Calculated properties

Calculations on rhombohedral Al$_{2}$O$_{3}$(0001) on a hexagonal CdS(0001)A substrate with r2SCAN+rVV10 with HSE06 band edges yield a valence band offset (Al$_{2}$O$_{3}$ relative to CdS) of -1.53 eV and a conduction band offset (Al$_{2}$O$_{3}$ relative to CdS) of 4.47 eV.
With r2SCAN shifted to the HSE06 gap, we obtain for GdY$_{3}$(PO$_{4}$)$_{4}$ in Cm a refractive index in the long-wavelength limit of 1.68, an optical dielectric constant of 2.82, a n(589 nm) of 1.69, a Δn(λ → ∞) of 0.071, a birefringence value (Δn) at λ = 589 nm of 0.073 and a ν$_{d}$ of 92.
Calculations on LiLaRhSb in F-43m with PET-OMAD-S (machine-learned potential) yield a compression modulus of 88 GPa.
With BEEF-vdW against the same mixture relaxed again, we obtain for Bi$_{2}$O$_{2}$Te in I4/mmm (compare: mixture) a formation energy from competing phases (BEEF-vdW) of 8 meV/atom.
Calculations on free holes in Sc$_{2}$Se$_{2}$S in C2/m with r2SCAN + spin-orbit coupling (remark: The undoped crystal's own electrons and holes change the coefficient by 10 μV/K or more up to 10¹⁸ per cm³ at 900 K, and the second set's often at heavier doping and lower temperature too. Those values hang on the gap, and on giving electrons and holes the same relaxation time. r2SCAN usually makes a gap too narrow. HSE06 gives these bands a gap of 1.41 eV) yield a Seebeck coefficient at 600 K and a carrier concentration of 1e+18 cm⁻³ of 550 μV/K, a Seebeck coefficient at 600 K and a carrier concentration of 1e+19 cm⁻³ of 354 μV/K, a Seebeck coefficient at 600 K and a carrier concentration of 1e+20 cm⁻³ of 173 μV/K and a Seebeck coefficient at 600 K and a carrier concentration of 1e+21 cm⁻³ of 67 μV/K.
Calculations on NpCu$_{4}$Al$_{8}$ in I4/mmm with r²SCAN yield a compression modulus of 115 GPa.
With r2SCAN+rVV10 shifted to the HSE06 gap, we obtain for K$_{4}$SnSiS$_{6}$ in P1 a principal refractive index at 589 nm (10° from a) of 1.94, a refractive index at 589 nm at 31° to the c axis of 2.06 and a principal refractive index at 589 nm (34° from b) of 2.07.
Calculations on Sr$_{2}$Au$_{6}$InGa in C2/m with r²SCAN yield an intensity reflection coefficient at 450 nm of 67 %, an intensity reflection coefficient at 550 nm of 61 %, an intensity reflection coefficient at 633 nm of 68 % and an intensity reflection coefficient at 650 nm of 70 %.
Calculations on the (11-3) face of I₁₀OsY₆ in P-1 (4 I (out of Y₄OsI₁₀) termination above Y, Y₄OsI₆ (out of Y₄OsI₁₀) and Y) with r2SCAN+rVV10 yield a γ$_{surf}$ of 0.36 J m⁻².
With HSE, we obtain for NaTa$_{3}$O$_{8}$ in Ibam a calculated E$_{g}$ (direct) of 4.44 eV, a calculated band-gap energy (incl. SOC) of 4.26 eV and a calculated smallest same-k valence-to-conduction gap with SOC of 4.43 eV.
Calculations on Tl3Hg2PaSe6 in C2/m with r2SCAN+rVV10 yield a volume of 28.9 Å³/atom.
With HSE, we obtain for CeCu₂K₂Se₄ in C2/m a calculated E$_{g}$ (direct) of 1.29 eV, a calculated band-gap energy (incl. SOC) of 0.97 eV and a calculated smallest same-k valence-to-conduction gap with SOC of 1.18 eV.
With r²SCAN, we obtain for TaIr$_{2}$Zn in I4/mmm an absolute value of eQV_zz/h at the zinc nucleus of 0.467 MHz and a highest NQR transition frequency for Zn of 0.140 MHz.
Calculations on C$_{6}$H$_{16}$N$_{2}$O$_{10}$Te$_{2}$V$_{2}$ in P-1 with r2SCAN+rVV10 yield an average QTAIM atomic volume of N of 10.8 Å3, an average QTAIM atomic volume of H of 5.1 Å3, an average QTAIM atomic volume of V of 7.7 Å3, an average QTAIM atomic volume of C of 8.2 Å3, an average QTAIM atomic volume of O of 16.8 Å3 and an average QTAIM atomic volume of Te of 17.6 Å3.
With r²SCAN, we obtain for Y$_{3}$Zn$_{2}$Ge$_{4}$ in C2/m an occupation n_4d per Y atom of 2.2, an E$_{F}$-referenced center of mass of the occupied Y 4d partial DOS of -2.66 eV, an occupation n_3d per Zn atom of 9.9, an E$_{F}$-referenced center of mass of the occupied Zn 3d partial DOS of -7.94 eV, an occupation n_4s per Ge atom of 1.4 and an E$_{F}$-referenced center of mass of the occupied Ge 4s partial DOS of -9.07 eV.
With r2SCAN+rVV10, we obtain for NaIBr$_{4}$ in C2/c a mean Bader effective charge Q$_{B}$ of Na of 0.87 e, a mean Bader effective charge Q$_{B}$ of I of 0.82 e and a mean Bader effective charge Q$_{B}$ of Br of -0.42 e.